Simulation summary

[Boltzmann equation in the hybrid HSE06+D3] GePS in Pnna (remark: relaxed again to a c axis 9% shorter than its try's): ratio of the largest to the smallest principal lattice thermal conductivity at 300 K calculated with the HSE06 hybrid functional = 6.5, coherence fraction κ_C/κ_L at 300 K (HSE06, BTE) = 2.39 %, HSE06 average phonon linewidth-to-frequency ratio at 300 K = 0.6 %, lowest principal lattice thermal conductivity κ_lat at T = 300 K with the HSE06 hybrid functional = 1.57 W m⁻¹ K⁻¹, average κ_L at 300 K (HSE06, BTE) = 6.98 W m⁻¹ K⁻¹